* calcium ferrite-type strontium indate, magnesium substituting for indium, 4c lattice site at (0.07, 0.25, 0.39) in reduced coordinates: r²SCAN with HSE06 band edges emission width at 300 K (electron capture at charge 0) 0.68 eV
* ZnInGaO4 (R3m), Fe on Ga's site: r²SCAN with HSE06 band edges emission width at 300 K (electron capture at charge +1) 0.65 eV
* Sr₂Al₂O₅ (Ima2, No. 46), interstitial oxygen: r²SCAN with HSE06 band edges (remark: further charges may be stable) emission width at 300 K (electron capture at charge -1) 0.75 eV
* lithium cyanamide (I4/mmm, No. 139), calcium substituting for lithium: r²SCAN with HSE06 band edges emission width at 300 K (hole capture at charge 0) 0.61 eV
* wurtzite aluminum nitride (P6₃mc, No. 186), tungsten substituting for aluminum: HSE06 (remark: further charges may be stable) emission width at 300 K (electron capture at charge +2) 0.68 eV
* 4H-silicon carbide (P6₃mc, No. 186), nitrogen interstitial: DD-RSH-CAM emission width at 300 K (electron capture at charge +1) 0.55 eV
* skippenite (Bi₂TeSe₂), selenium vacancy: r²SCAN+rVV10 with HSE06 band edges emission width at 300 K (hole capture at charge 0) 0.30 eV
* lead titanate (C2/c, No. 15), nickel substituting for titanium, Wyckoff position 4e at (0, 0.7, 0.25): r²SCAN with HSE06 band edges (remark: further charges may be stable) emission width at 300 K (electron capture at charge -1) 0.66 eV
* Cu₂InBSe₄ (I4̄, No. 82), selenium-on-indium antisite: r²SCAN with HSE06 band edges emission width at 300 K (hole capture at charge -1) 0.30 eV
* Ba₂NdSbO₆ (R3̄, No. 148), antimony-on-neodymium antisite: r²SCAN with HSE06 band edges emission width at 300 K (electron capture at charge +1) 0.64 eV
* moganite (silica) (C2/c, No. 15), phosphorus substituting for silicon, Wyckoff site 8f, x = 0.17, y = 0.25, z = 0.15: r²SCAN with HSE06 band edges emission width at 300 K (hole capture at charge -1) 0.94 eV
* OsSbSe (P2₁/c, No. 14), bromine substituting for selenium: r²SCAN with HSE06 band edges (remark: further charges may be stable) emission width at 300 K (hole capture at charge 0) 0.25 eV